{"compound": "double perovskite Ba2InNbO6", "method": "G0W0@r2SCAN", "electron Fermi-surface complexity factor from one-shot GW": 4.7, "G₀W₀ conduction-band effective mass in the light-mass direction [m_e]": 2.40, "largest principal electron effective mass (G₀W₀) [m_e]": 2.40, "assured n-type complexity factor calculated with G0W0": 4.7, "assured electron DOS mass m_de from one-shot GW [m_e]": 5.93}